Computed values

formula & symmetry & method & result \\
\hline
orthorhombic Ba$_2$VO$_4$Cl & Pbcm & r²SCAN & EFG V$_{zz}$ (V) 3.33 ×10²¹ V/m²; EFG asymmetry parameter η at the V site 0.02; unsigned quadrupole coupling constant (QCC) of V 4.18 MHz; position of the highest-frequency peak in the vanadium NQR spectrum 0.896 MHz; EFG V$_{zz}$ (Cl) -1.80 ×10²¹ V/m²; EFG asymmetry parameter η at the Cl site 0.47 \\
tetragonal KIn$_4$Br$_5$ & I4/m & HSE & calculated energy band gap 2.2 eV \\